Calculated properties

We ran DFT-r2SCAN on SrLa2Pd9 (No. 166) and found that its hyperbolic window width is 0.00 eV and its average interband dielectric loss factor ε″ over the 800–2500 nm band is 34. When La2PdAg2 (No. 38) is calculated with DFT-r2SCAN, the hyperbolic window width is 0.00 eV and the average interband dielectric loss factor ε″ over the 800–2500 nm band is 35. When La3Cu4 (No. 63) is calculated with DFT-r2SCAN, the hyperbolic window width is 0.00 eV and the average interband dielectric loss factor ε″ over the 800–2500 nm band is 54. We ran DFT-r2SCAN on LaGe3 (No. 63) and found that its hyperbolic window width is 0.00 eV and its average interband dielectric loss factor ε″ over the 800–2500 nm band is 36.